First-principles data

- Al1 Mn2 Zn1 (space group P4/mmm): PET-OMat-S (machine-learned potential) excess enthalpy over a mechanical mixture of Pm-3m MnAl and Pm-3m MnZn 17.90 meV atom⁻¹